DFT results

Q: What does DFT-r2SCAN give for Ag5CuF6 [P-1]?
A: The product of resistivity and electron mean free path along the least favourable axis is 45.6 ×10⁻¹⁶ Ω m² and the charge-current spin polarization P$_j$ is 15 %.

Q: What does DFT-r2SCAN give for Cr3Pt5 [P4/mmm]?
A: The total magnetic moment per atom is 1.23 μB per atom.

Task: estimate the r²SCAN with HSE06 band edges result for a holmium atom occupying a gallium lattice site (Ho$_{\mathrm{Ga}}$) in GaAl$_3$N$_4$ [#8] (at the allowed chemical potentials that minimize its formation energy).
Answer: defect formation energy at mid-gap 2.01 eV

Task: estimate the DFT-r2SCAN result for RbHSeO$_4$ [#19].
Answer: m$_e$*[100] 0.61 mₑ, effective electron mass in the c direction 0.68 mₑ and electron effective mass along [010] 0.68 mₑ